DFT results

Q: What does r²SCAN give for MgGaGeN3 [Cc] (remark: no self-trapped carrier was found)?
A: The hole self-trapping energy is 0.00 eV.